DFT results

non-crystalline O-La (40 at.% La, balance O), ytterbium-on-lanthanum substitution, mean across sites; HSE (remark: this method missed its lab check; a learned potential made the glass); vertical level above valence band (charge +1 to 0) 2.18 eV; vertical level below conduction band (charge +1 to 0) 2.59 eV; vertical level above valence band (charge -1 to 0) 2.71 eV; vertical level below conduction band (charge -1 to 0) 2.05 eV
non-crystalline O-Al (40 at.% Al, balance O), interstitial iron atom, mean across sites; HSE (remark: this method missed its lab check; a learned potential made the glass; often inside a band); vertical level above valence band (charge +2 to +3) -0.46 eV; vertical level below conduction band (charge +2 to +3) 5.92 eV
non-crystalline Si-N-O (40 at.% N and 20 at.% O, balance Si), arsenic-on-silicon substitution, mean across sites; HSE (remark: this method missed its lab check in oxides; a learned potential made the glass); vertical level above valence band (charge +1 to 0) 3.94 eV; vertical level below conduction band (charge +1 to 0) 0.74 eV; vertical level above valence band (charge 0 to +1) 0.15 eV; vertical level below conduction band (charge 0 to +1) 4.63 eV; vertical level above valence band (charge 0 to -1) 3.43 eV; vertical level below conduction band (charge 0 to -1) 1.35 eV
non-crystalline O-Sc (40 at.% Sc, balance O), interstitial chlorine atom, mean across sites; HSE (remark: this method missed its lab check; a learned potential made the glass; only 1 of 6 sites gave a value); vertical level above valence band (charge 0 to +1) -0.26 eV; vertical level below conduction band (charge 0 to +1) 5.92 eV
amorphous TiO2, holes trapped by the film itself, mean over sites; HSE (remark: this method missed its lab check; a learned potential made the glass); vertical level above valence band (charge +1 to 0) 2.78 eV; vertical level below conduction band (charge +1 to 0) 1.46 eV
non-crystalline O-La-Al (20 at.% La and 20 at.% Al, balance O), carbon-on-oxygen substitution, mean across sites; HSE (remark: this method missed its lab check; a learned potential made the glass); vertical level above valence band (charge +2 to +1) 4.16 eV; vertical level below conduction band (charge +2 to +1) 1.10 eV; vertical level above valence band (charge +1 to +2) 1.57 eV; vertical level below conduction band (charge +1 to +2) 3.70 eV; vertical level above valence band (charge +1 to 0) 4.75 eV; vertical level below conduction band (charge +1 to 0) 0.52 eV
non-crystalline O-Hf-Si-N (18.2 at.% Hf, 18.2 at.% Si and 18.2 at.% N, balance O), ruthenium-on-hafnium substitution, mean across sites; HSE (remark: this method missed its lab check in oxides; a learned potential made the glass); vertical level above valence band (charge +1 to 0) 1.71 eV; vertical level below conduction band (charge +1 to 0) 2.69 eV; vertical level above valence band (charge 0 to -1) 2.78 eV; vertical level below conduction band (charge 0 to -1) 1.61 eV; vertical level above valence band (charge -1 to 0) 0.91 eV; vertical level below conduction band (charge -1 to 0) 3.47 eV